First-principles data

With r2SCAN, we obtain for UNiAs2 (P4/nmm) a mean energy of the filled arsenic 4s states measured from the Fermi level of -11.22 eV, a number of 4p electrons per arsenic atom in filled states of 3.4 and a mean energy of the filled arsenic 4p states measured from the Fermi level of -3.56 eV.

Calculations on La2SeS (R-3m) with r2SCAN+rVV10 yield a mean energy of the filled sulfur 3p states measured from the Fermi level of -4.76 eV.

Calculations on Ag3AlTe4 (I-42m) with r2SCAN+rVV10 yield a mean energy of the filled tellurium 5p states measured from the Fermi level of -2.48 eV.

With r2SCAN, we obtain for Y8ZnSe4S3 (R-3m) a mean energy of the filled sulfur 3p states measured from the Fermi level of -5.41 eV.

Calculations on Y3CTe2 (Immm) with r2SCAN+rVV10 yield a mean energy of the filled tellurium 5p states measured from the Fermi level of -3.97 eV.

Calculations on LaMgBi2 (P4/mmm) with r2SCAN+rVV10 yield a mean energy of the filled bismuth 6p states measured from the Fermi level of -2.63 eV.

Calculations on Y6PSe3S2 (C2/m) with r2SCAN yield a mean energy of the filled sulfur 3p states measured from the Fermi level of -5.61 eV.

With r2SCAN, we obtain for NpPS (Cm) a mean energy of the filled sulfur 3p states measured from the Fermi level of -3.57 eV.